1. LaMg2SnSi (I4mm): DFT-r2SCAN permittivity at 633 nm (ε1) 1.5, permittivity at 633 nm (ε2) 20
2. Y3Cu7Zn2 (R-3m): DFT-r2SCAN field gradient Vzz (Zn) -3.42 ×10²¹ V/m², field gradient's asymmetry (Zn) 0.00, quadrupole coupling size (Zn) 10.1 MHz, highest NQR line (Zn) 3.03 MHz
3. La5ZnSe4 (I4/mmm): r2SCAN+rVV10 plasma frequency 2.92 eV, rms Fermi velocity 3.74 ×10⁵ m/s, resistivity times mean free path 25.4 ×10⁻¹⁶ Ω m², lowest plasma frequency 1.80 eV, highest plasma frequency 3.35 eV, resistivity times mean free path along best axis 20.1 ×10⁻¹⁶ Ω m²
4. zinc-blende GaP (F-43m), Cd on Ga's site next to Mg on Ga's site: DFT-HSE06 binding energy (positive if they attract) (Cd_Ga(-1) + Mg_Ga(-1) + 2 h⁺ → Cd_Ga–Mg_Ga(0)) 0.20 eV, binding energy (positive if they attract) (Cd_Ga(-1) + Mg_Ga(-1) + h⁺ → Cd_Ga–Mg_Ga(-1)) 0.13 eV, binding energy (positive if they attract) (Cd_Ga(-1) + Mg_Ga(-1) → Cd_Ga–Mg_Ga(-2)) -0.35 eV
5. Tl2PbO2 (R-3m): DFT-r2SCAN energy of formation -0.79 eV/atom
6. KCuZn12 (Fm-3c): DFT-r2SCAN density 6.67 g/cm³, energy above competing phases -6 meV/atom, cohesive energy 1.71 eV/atom, states at Fermi level 0.25 per eV per atom
7. Sb2Te3 (C2/m), Dy_Sb defect, site 4i at 0.24 0 0.68, in the growth that favours it most: r2SCAN+rVV10 with HSE06 band edges formation energy with Fermi level in mid gap 0.20 eV
8. Fe3CrV2(PO4)6 (P1): r2SCAN+U shifted to the HSE06 gap onset of direct absorption at 1 per μm 3.25 eV, computed onset above band gap 0.14 eV, onset of direct absorption at 10 per μm 4.40 eV, direct absorption at 589 nm 0.00 per μm, efficiency of an ideal solar cell 0.5 μm thick by direct absorption 1.1 %
9. RbH3Te (Pnnm): DFT-r2SCAN mean Bader charge (Rb) 0.82 e, mean Bader charge (H) -0.03 e, mean Bader charge (Te) -0.74 e
10. Sr2ScRuO6 (Fm-3m), on the lattice of Ba2ScRuO6: MACE-MPA-0 (machine-learned potential) lowest optical phonon at the zone centre (negative if imaginary) -106.4 cm⁻¹
11. AgZrSi2O7 (C2): DFT-r2SCAN gap slope with pressure 12.1 meV/GPa, computed gap slope with log volume -1.85 eV, computed least direct gap slope with log volume -1.74 eV, log moment slope with log volume -0.11, hydrostatic bulk modulus 153 GPa
12. YHf2Ir2 (I4/mmm): DFT-r2SCAN plasma frequency 3.26 eV, rms Fermi velocity 3.48 ×10⁵ m/s, resistivity times mean free path 17.2 ×10⁻¹⁶ Ω m², lowest plasma frequency 3.15 eV, highest plasma frequency 3.47 eV, resistivity times mean free path along best axis 15.5 ×10⁻¹⁶ Ω m²
13. SrLaPt2P2 (P63/mmc), P_Pt× defect, 36-atom cell: DFT-r2SCAN mean outward shift of the defect site's first shell of neighbours 0.126 Å, largest shift of a host atom 0.133 Å
14. MgZnSi2Sb3P (P1), +1.6% uniaxial strain along [001]: DD-r2SCANH computed band gap 1.29 eV
15. KNaTe (Pnma), V_Te defect: r2SCAN+rVV10 with HSE06 band edges (remark: further charges may be stable) unpaired electrons (charge +2) 0.00, unpaired electrons (charge +1) 1, unpaired electrons (charge 0) 0.00
16. Ba2SrSeO6 (Fm-3m), Ba vacancy: r2SCAN with HSE06 band edges unpaired electrons (charge +2) 2, unpaired electrons (charge +1) 1, unpaired electrons (charge 0) 0.00, unpaired electrons (charge -1) 1, unpaired electrons (charge -2) 0.00